Calculated properties

| compound | symmetry | case | functional | result |
|---|---|---|---|---|
| Ag1 Ba1 Sc1 Se3 | #11 | Ag_Ba center | r2SCAN+rVV10 with HSE06 band edges | transition level above valence band (0/-1) 0.03 eV; transition level below conduction band (0/-1) 1.39 eV |
| Hg4 Mg1 S5 | #156 | - | r2SCAN+rVV10 | mean Bader basin volume (Mg) 6.6 Å³; mean Bader basin volume (Hg) 24.9 Å³; mean Bader basin volume (S) 28.7 Å³ |
| As3 Ga1 O9 | #9 | - | r2SCAN | largest Pockels coefficient 1.22 pm/V; largest n3r 6.79 pm/V; largest n3r over the permittivity along the field 0.97 pm/V |
| ZnP2 (zinc diphosphide) | #33 | at T = 300 K | r2SCAN | frequency below which heat is carried (50%) 47 cm-1; frequency below which heat is carried (90%) 88 cm-1 |